Computed values

According to r2SCAN meta-GGA, Al8Au4LaGe (space group I4/mmm, No. 139) has a Bader volume averaged over La sites of 22.2 Å3, a Bader volume averaged over Au sites of 37.1 Å3, a Bader volume averaged over Al sites of 8.2 Å3 and a Bader volume averaged over Ge sites of 28.4 Å3.
According to r2SCAN meta-GGA, MgZn2O3 (space group Cc) has a slope of Eg(T) at T = 300 K of -0.49 meV/K, a zero-point renormalisation (ZPR) of Eg of -321 meV, an Eg(300 K) − Eg(static lattice) of -400 meV, a change in band gap from 0 to 300 K of -79 meV and a ⟨ε∞⟩ of 3.70.
At the HSE06 hybrid DFT level, Zn3GaAlSe6 (space group R3) shows a calculated E_gap of 2.6 eV.
At the r2SCAN meta-GGA level, PbBe2P2O8 (space group P21/c, No. 14) shows an energy above hull (E_hull) of 0.0 meV per atom, a cohesive energy Ec of 5.62 eV atom⁻¹, a mass per unit volume of 4.48 g cm⁻³ and a formation enthalpy with spin-orbit coupling of -2.522 eV atom⁻¹. Experimentally, PbBe2P2O8 (P21/c) has a density of 4.504 g/cm³ (hurlbutite type, calculated from X-ray cell, X-ray diffraction).
According to r2SCAN meta-GGA, Al2AgMgSc4 (space group R-3m, No. 166) has a density of states at the Fermi level of 0.73 per eV per atom.
According to OFR2, NiAs-type ScTe (+1% (11-20) biaxial strain) has an atomic volume of 25 Å³/atom.
At the r2SCAN meta-GGA level, Ir2CoMo (space group Amm2, No. 38) shows an elastic stiffness C11 of 551 GPa, an elastic stiffness C12 of 194 GPa, an elastic stiffness C13 of 173 GPa, an elastic stiffness C22 of 542 GPa, an elastic stiffness C23 of 198 GPa and an elastic stiffness C33 of 540 GPa.
According to r2SCAN+U+rVV10, CoTl4Br6 (space group Cc, No. 9) has a Bader volume averaged over Tl sites of 32.5 Å3, a Bader volume averaged over Co sites of 13.7 Å3 and a Bader volume averaged over Br sites of 37.8 Å3.